{"formula": "rhombohedral WS₂", "xc": "PBE+D3(BJ)", "unit-cell volume (hexagonal axes, 9 atoms) [Å³]": 156.3}
{"formula": "SrV₃O₈", "sg": "C2/m", "xc": "SevenNet-l3i5 (machine-learned potential)", "unit-cell volume (24 atoms) [Å³]": 361.2}
{"formula": "ZrTa2TiSi4", "sg": "Pmm2", "xc": "PET-OMAD-S (machine-learned potential)", "remark": "doubtful: it relaxed to a cell whose proportions differ from the given one's by over 8%", "unit-cell volume (8 atoms) [Å³]": 127.6}
{"formula": "Mg₃BeCr₈F₄₈", "sg": "P-1", "xc": "r2SCAN+U+rVV10", "unit-cell volume (Z = 1) [Å³]": 690.6, "volume per atom [Å³]": 11.51}
{"formula": "Y2NHCl2", "sg": "Ibam", "xc": "GGA-PBE", "unit-cell volume (24 atoms) [Å³]": 416.6}
{"formula": "GaGeTe", "sg": "R-3m", "xc": "LDA", "unit-cell volume (hexagonal axes) [Å³]": 474.9, "number of formula units Z": 6, "volume per atom [Å³]": 26.38}
{"formula": "Hf₃Co₃Ge₂Si", "sg": "P-6", "xc": "RPBE", "remark": "doubtful", "unit-cell volume [Å³]": 138.3, "number of atoms in the cell": 9}
{"formula": "CdAl7", "sg": "P4/mmm", "xc": "GGA-PBEsol", "unit-cell volume (Z = 1) [Å³]": 136.0, "volume per atom [Å³]": 17.00}